According to r2SCAN+rVV10, KMo$_{3}$S$_{3}$ [P6$_{3}$/m] has a 4d-projected local density of states at the Fermi level per eV per molybdenum atom of 0.014 and a 3p-projected local density of states at the Fermi level per eV per sulfur atom of 0.002.

According to r²SCAN, Y$_{6}$Al$_{2}$CN [Fm$\bar{3}$m] has a 4d-projected local density of states at the Fermi level per eV per yttrium atom of 0.44, a 3p-projected local density of states at the Fermi level per eV per aluminum atom of 0.017, a 2p-projected local density of states at the Fermi level per eV per carbon atom of 0.026 and a 2p-projected local density of states at the Fermi level per eV per nitrogen atom of 0.019.